First-principles data

| Formula | Symmetry | System | Method | Remark | Result |
|---|---|---|---|---|---|
| BaAu2O4 | I41/a | holes | r2SCAN with spin–orbit coupling | The holes are so heavy that they may hop rather than move in bands, which the calculation assumes | S (600 K, doping 1e+18 cm⁻³) 827 μV/K; S (600 K, doping 1e+19 cm⁻³) 628 μV/K; S (600 K, doping 1e+20 cm⁻³) 431 μV/K; S (600 K, doping 1e+21 cm⁻³) 239 μV/K |
| quartz-type BAsO4 | P3121 | electrons | r2SCAN with spin–orbit coupling | - | S (600 K, doping 1e+18 cm⁻³) -523 μV/K; S (600 K, doping 1e+19 cm⁻³) -327 μV/K; S (600 K, doping 1e+20 cm⁻³) -148 μV/K |
| rhombohedral MgS | R3m, No. 160 | free carriers (electrons) | r2SCAN with spin–orbit coupling | - | S (600 K, doping 1e+18 cm⁻³) -424 μV/K; S (600 K, doping 1e+19 cm⁻³) -233 μV/K; S (600 K, doping 1e+20 cm⁻³) -95 μV/K |
| anti-K2NiF4-type K$_{4}$OBr$_{2}$ | - | p-type transport | HSE06 with spin–orbit coupling | - | S (600 K, doping 1e+18 cm⁻³) 775 μV/K; S (600 K, doping 1e+19 cm⁻³) 576 μV/K; S (600 K, doping 1e+20 cm⁻³) 378 μV/K; S (600 K, doping 1e+21 cm⁻³) 180 μV/K |